Computed values

* CdZnS2 in Pmn21, (110) surface, 13.7 Å film: MS-B86bl (remark: doubtful: it includes the strain energy of another functional's geometry) surface energy 0.25 J/m2
* intermetallic Ta2V3Co in R-3m, no. 166, Ti_V, 1 in 12: MACE-MPA-0 (machine-learned potential) substitution energy 0.47 eV
* BiGaRh2S6 (bismuth gallium rhodium sulfide) in P2_1/m, no. 11: r2SCAN meta-GGA nearest neighbours (Ga–S) 2.26 Å, nearest neighbours (Rh–S) 2.36 Å, nearest neighbours (Bi–S) 2.63 Å
* vanadium diselenide/antimony telluride monolayer: r²SCAN+rVV10 with HSE06 band edges (remark: this method failed a lab check: a barrier's change between two contacts, against spectra) electron barrier 0.424 eV, hole barrier 0.310 eV
* K2LaInBr6 (potassium lanthanum indium bromide) in P2_1/c, no. 14: r²SCAN+rVV10 field gradient Vzz (K) 0.93 ×10²¹ V/m², field gradient's asymmetry (K) 0.91, quadrupole coupling size (K) 1.36 MHz, highest NQR line (K) 0.766 MHz, field gradient Vzz (La) -1.48 ×10²¹ V/m², field gradient's asymmetry (La) 0.70
* GaS2 (gallium sulfide) in P-1, no. 2: r²SCAN + spin-orbit coupling (remark: The undoped crystal's own electrons and holes change the coefficient by 10 μV/K or more up to 10¹⁸ per cm³ at 900 K, and the second set's often at heavier doping and lower temperature too. Those values hang on the gap, and on giving electrons and holes the same relaxation time. r2SCAN usually makes a gap too narrow. HSE06 gives these bands a gap of 2.16 eV) undoped Seebeck coefficient (best conducting, 900 K) -726 μV/K, undoped Seebeck coefficient (second, 900 K) -605 μV/K, undoped Seebeck coefficient (third, 900 K) -319 μV/K
* BaAg2SnSeS3 in P1, no. 1: r²SCAN+rVV10 nearest neighbours (Sn–S) 2.40 Å, nearest neighbours (Ag–S) 2.45 Å, nearest neighbours (Sn–Se) 2.53 Å, nearest neighbours (Ba–S) 3.30 Å
* trirutile LiFe2F6 in P4_2nm, no. 102: r²SCAN+U net moment 0.00 μB/atom
* RbPSeS2 in Immm, no. 71, at 300 K: r²SCAN+rVV10 median speed (heat carriers along the worst direction) 1.1 km/s, median lifetime (heat carriers along the worst direction) 8.0 ps
* C15 LaRh2 in Fd-3m: r2SCAN meta-GGA highest phonon energy 29 meV
* ordered Zr0.5Ti0.5C in R-3m, no. 166: r2SCAN meta-GGA volume 11.6 Å³/atom
* intermetallic Ba2Al2Sn5 in P4/mmm, no. 123: r2SCAN meta-GGA electrons per atom (filled shells, Sn 5p) 2.7, band centre from the Fermi level (filled shells, Sn 5p) -2.41 eV